Calculated properties

Hf2TaNb3N6 (R32) | r2SCAN meta-GGA | volume of the unit cell (hexagonal axes): 393.8 Å³ | number of formula units Z: 3